Simulation summary

TlCuNpS3 (space group Cmcm)
functional: r²SCAN shifted to the HSE06 gap
RI at 589 nm (along a): 3.51
real part of the refractive index for E ∥ b at 589 nm: 2.75
refractive index along the c axis at 589 nm: 3.44

Rb2Mo(O2)4 (space group P21/c)
functional: r²SCAN shifted to the HSE06 gap
n (λ = 589 nm, E at 5° to c): 1.81
real part of the refractive index for E ∥ b at 589 nm: 1.81
refractive index nearly perpendicular to (100) at a wavelength of 589 nm: 1.83